Calculated properties

When Y2MnCuSi4 [Amm2] is calculated with DFT (r2SCAN) (remark: doubtful: it includes the strain energy of another functional's geometry), the formation energy is -0.56 eV atom⁻¹. We ran r²SCAN+rVV10 on RbAgZrBr6 [P-31c] and found that its Rb-site Vzz is -0.47 ×10²¹ V/m², its EFG asymmetry parameter η at the Rb site is 0.00, its Rb NQCC (absolute value) is 1.52 MHz, its maximum rubidium nuclear quadrupole resonance (NQR) frequency is 0.758 MHz, its Ag-site Vzz is 0.59 ×10²¹ V/m² and its EFG asymmetry parameter η at the Ag site is 0.00. We ran DFT (r2SCAN) on BaPdCuSi [R3m, No. 160] and found that its phonon-limited basal-plane resistivity at 300 K is 15.14 μΩ-cm, its ρph(300 K) along c is 358.8 μΩ-cm, its electron-phonon coupling constant λ is 0.458 and its 300 K electron mean free path is 6.860 nm. When a substitutional nitrogen impurity at the oxygen site in pseudowollastonite-type BaGeO3 [C2/c, No. 15] (Wyck. 8f, x/a = 0.11, y/b = 0.31, z/c = 0.75) is calculated with r²SCAN with HSE06 band edges (remark: further charges may be stable), the zero-phonon line (ZPL) for electron capture at q = 0 is 3.06 eV, the Franck-Condon shift dFC for capture of an electron by a center of charge 0 is 1.12 eV, the mean energy of the phonons coupled to electron capture by a center of charge 0 is 58 meV, the HR factor S, lower limit (e⁻ capture, charge state 0) is 19.3, the classical electron capture barrier ΔEb (initial charge 0) is 0.85 eV and the peak emission energy Eem for electron capture at charge 0 (if radiative) is 1.94 eV. When amorphous Ta75La19Zn6 oxide is calculated with r²SCAN+rVV10 (remark: a learned potential made the glass), the mass density is 7.42 g/cm^3. When Na2AcLuS4 [P2/m, No. 10] (constrained to the Na2AcLuSe4 lattice) is calculated with hybrid DFT (HSE06), the calculated minimum direct energy gap is 3.639 eV. When a neutral oxygen monovacancy (site 1 of 7) in Na2Ti6O13 [C2/m, No. 12] (simulation box of 42 atoms) is calculated with vdW-DF2, the calculated largest Eg near the Fermi energy is 2.762 eV and the calculated HOMO-LUMO gap is 0.110 eV. When undoped Na2Ti6O13 (C2/m) is measured, the band gap is 3.5 eV (powder). We ran r²SCAN+rVV10 on Ba8PtN2 [C2/c, No. 15] and found that its average QTAIM charge of Ba is 0.71 e, its average QTAIM charge of Pt is -1.73 e and its average QTAIM charge of N is -1.86 e. When Fr2PdCl6 [Fm-3m, No. 225] is calculated with hybrid DFT (HSE06), the calculated smallest direct band-gap energy Eg,dir is 2.60 eV, the calculated Eg (with SOC) is 2.53 eV and the calculated direct gap Eg,dir with spin-orbit coupling included is 2.60 eV. When ferroelectric LiNbO3 [R3c, No. 161] is calculated with DFT (r2SCAN), the minimum optical phonon frequency ω_min at the Γ point (imaginary modes negative) is 156.1 1/cm, the average electronic part of the relative permittivity is 4.903, the directionally averaged long-wavelength refractive index is 2.214 and the birefringence Δn (ne − no) is -0.057. As measured, it has an electronic permittivity of 4.5 (single crystal, at 1060 nm, square of refractive index at 1.06 um), a refractive index of 2.2 (at 1550 nm) and a size of the birefringence of 0.09 (single crystal, at 589 nm). We ran rVV10 on C2N2Te3 [Pnma, No. 62] (remark: doubtful) and found that its hole effective mass (harmonic mean over directions) is 0.725 m₀. We ran r²SCAN+rVV10 shifted to the HSE06 gap on Ba2SrSnSe4 [P2/m, No. 10] and found that its calculated excess of the optical onset over the energy gap is 0.21 eV, its direct optical absorption onset E_onset at 10 μm⁻¹ is 3.07 eV, its direct absorption coefficient at 589 nm is 0.00 per μm and its ideal solar cell efficiency for a 0.5 μm thick absorber with direct absorption only is 10.5 %. We ran r²SCAN+rVV10 with HSE06 band edges on P63/mmc AuSn(10-10) on P3121 BaZnO2(10-10) (remark: this method failed a lab check: a barrier's change between two metals on one substrate) and found that its Schottky barrier to the conduction band is 1.35 eV and its Schottky barrier to the valence band is 2.63 eV. When Ca2ZnSbP [P21/m] is calculated with r²SCAN and r²SCAN+rVV10, the ε(0) is 16.3. When AuSbI4 [C2/c, No. 15] is calculated with r²SCAN+rVV10, the shortest Au–I bond length is 2.56 Å and the shortest Sb–I bond length is 3.02 Å. When Gd6TeO12 [R-3, No. 148] is calculated with DFT (r2SCAN), the site-averaged Gd spin moment (incl. induced contributions) is 7 Bohr magnetons. When Pt7SbS8 [C2] (close pair) is calculated with DFT (r2SCAN), the unit-cell parameter a is 13.51 Å, the b-axis length is 13.05 Å, the lattice parameter c is 9.433 Å and the d_min(Sb–Sb) is 3.151 Å. When FrNiCl3 [P63/mmc, No. 194] is calculated with r²SCAN+U+rVV10, the average QTAIM charge of Fr is 0.89 e, the average QTAIM charge of Ni is 1.16 e and the average QTAIM charge of Cl is -0.69 e. We ran MACE-MPA-0 (machine-learned potential) on Zr4CrS4 [I4/m, No. 87] (remark: without LO-TO splitting) and found that its highest optical phonon frequency at Γ is 294 1/cm. We ran DFT (r2SCAN) on Sr2AuIn3 [Cm] and found that its formation energy is -0.66 eV atom⁻¹. When a (111) slab of CaCu2O4 [Pmna, No. 53] (O-terminated, with Cu beneath, from the bulk band edges) is calculated with DFT (r2SCAN), the surface ionization potential is 6.43 eV. When MgPt3 [I4/mmm, No. 139] is calculated with DFT (r2SCAN), the plasma energy ħω_p is 4.04 eV, the root-mean-square Fermi velocity is 3.49 ×10⁵ m/s, the electrical resistivity times electron MFP is 12.1 ×10⁻¹⁶ Ω m², the ωp,min is 2.69 eV, the ħω_p (max) is 4.56 eV and the ρλ along the most favorable axis is 9.37 ×10⁻¹⁶ Ω m². When C4H7ON [P-1] is calculated with r²SCAN+rVV10, the me* is 5.00 m₀. When Ni3Sb2Te2 [Cm, No. 8] is calculated with DFT (r2SCAN), the 44 component of the elastic stiffness tensor in Voigt notation is 46.1 GPa, the 55 component of the elastic stiffness tensor in Voigt notation is 42.5 GPa, the 66 component of the elastic stiffness tensor in Voigt notation is 38.3 GPa, the 15 component of the elastic stiffness tensor in Voigt notation is -11.9 GPa, the 25 component of the elastic stiffness tensor in Voigt notation is -2.1 GPa and the 35 component of the elastic stiffness tensor in Voigt notation is -5.5 GPa.